potassium iodate in Pmn2$_{1}$, No. 31 | DFT (PBEsol) | conventional cell volume: 169.8 Å³ | number of formula units Z: 2